Simulation summary

Compound	Symmetry	System	Method	Remark	Result
KSrMnRuO6	F-43m	-	r2SCAN	-	maximum on-site magnetic moment 2.35 μ_B; μ0M 0.01 T; energy of the lowest non-ferromagnetic order relative to the ferromagnetic state -202 meV per magnetic atom
Nb2WTiO8	Cmmm	-	PBEsol	-	elastic-constant Debye temperature TD 580.7 K
Pd3Al	I4/mcm	-	LDA+SOC	-	formation energy -0.67 eV/atom
Ba2BiInSe5	Cmc21	Mn on In's site	r2SCAN+rVV10 with HSE06 band edges	-	zero-phonon transition energy for electron capture by the q = 0 defect 1.33 eV
TlSe-type KInS2	I4/mcm	temperature: 300 K	r2SCAN	-	median free path ℓ of the phonons that carry heat 21 nm; median group velocity vg of the heat carriers 2.5 km s⁻¹; median lifetime of heat-carrying phonons 7.6 ps
Cs4Sr2Cl4IBr3	Amm2	-	PBEsol	-	median of the energy distribution of optical transitions 8.581 eV
TiMoCr4	F-43m	-	r2SCAN	-	bare intraband plasma frequency ħω_p 3.98 eV; energy of the lowest plasmon mode 10.63 eV; αs (opaque sample) 37 %; luminous transmittance of a 10 nm thick film 8 %; mean imaginary dielectric constant ε₂ due to interband transitions at wavelengths of 800 to 2500 nm 37
TiCuGaGe	P4/nmm	-	r2SCAN	metallic, and in good metals electrons carry most of the heat	bulk-to-shear modulus ratio 1.68; longitudinal acoustic velocity 5.57 km s⁻¹; transverse sound velocity 3.21 km s⁻¹; average speed of sound 3.56 km s⁻¹; Debye temperature θD 433 K; κL,min 1.1 W/m-K
Ca13Pd2	P-1	-	r2SCAN	-	formation energy -0.21 eV/atom
MgCd4O5	I-4	-	r2SCAN+rVV10	-	theoretical band gap 0.63 eV
Hg2Ru2O7	Fd-3m	-	r2SCAN+rVV10, from the elastic constants	-	compressional wave speed in the polycrystal 5.79 km s⁻¹; transverse elastic wave velocity vt of the polycrystalline material 3.07 km s⁻¹; Debye temperature θD calculated from elastic constants 444 K
Ni5Sn2	P4/mmm	cell parameters taken from Pt5Sn2	r2SCAN	-	bulk modulus B0 28 GPa